At the DFT-r2SCAN level, Rh4Sn3Sb (space group Pm) shows an absorption of a small sphere in water (400 to 700 nm) of 16 μm²/μm³ and an absorption of a small sphere in water (700 to 1350 nm) of 4.3 μm²/μm³.

According to r²SCAN+U, ScCr(BO3)2 (space group R-3) has a density of 3.81 g/cm³ and an energy above competing phases of 2 meV/atom.

According to DFT-r2SCAN, Mg8RuPt2 (space group Immm) has a states at Fermi level with spin-orbit coupling of 0.40 per eV per atom and a cohesive energy with spin-orbit coupling of 3.14 eV/atom.

At the revTPSS level, Ti4AuAsC2 (space group P-6m2) shows a density of states within about 0.2 eV of the Fermi level of 0.723 states/eV per atom.